BLYP gives tetragonal MgZnS2 (space group I-42d, No. 122) a cell volume V (16 atoms) of 369.1 Å³ and a volume per atom of 23.07 Å³.